Computed values

Q: What does r²SCAN+rVV10 give for GeS2 (space group Fd-3m)?
A: The unit cell volume (Z = 16) is 925.0 Å³ and the volume per atom is 19.27 Å³.